We ran HSE06 on PtNi2Al3 in P4/mmm and found that its unit cell volume (Z = 1) is 75.81 Å³. We ran HSE06 on In3AlAs4 in Pm and found that its cell volume V is 215.7 Å³ and its number of formula units Z is 1. We ran MACE-MPA-0 (machine-learned potential) on C3Si in R3m and found that its conventional cell volume (hexagonal axes) is 99.30 Å³ and its number of formula units Z is 3. We ran r2SCAN on PbCsSe₃ in P-1, no. 2 and found that its cell volume (10 atoms) is 386.8 Å³ and its volume per atom is 38.68 Å³. When Al₂WV₃C₂ in P3m1, no. 156 is calculated with r2SCAN, the cell volume V (8 atoms) is 97.44 Å³. When AcLiOI₂ in P4/nmm, no. 129 is calculated with r2SCAN+rVV10, the unit cell volume is 277.2 Å³ and the number of atoms in the cell is 10. When NbRb₃O₈ in I-42m, no. 121 is calculated with PBEsol, the unit cell volume is 396.2 Å³ and the number of atoms in the cell is 24. We ran HSE06 on Zn₂SnMg₂O₅ in R3m, no. 160 and found that its volume of the conventional unit cell (hexagonal axes, 30 atoms) is 388.4 Å³ and its volume per atom is 12.95 Å³. We ran r2SCAN on L12 CrPt3 in Pm-3m and found that its unit-cell volume is 59.15 Å³ and its number of formula units Z is 1. When Sn₂Ni₆P in P-62m, no. 189 is calculated with r2SCAN, the volume of the unit cell is 117.6 Å³ and the number of formula units Z is 1. When PtZnCuO₄ in Imma, no. 74 is calculated with r2SCAN+U, the volume of the conventional unit cell is 310.5 Å³ and the number of atoms in the cell is 28. When PbNa₂Br₄ in Cmmm, no. 65 is calculated with r2SCAN, the conventional cell volume (14 atoms) is 442.3 Å³.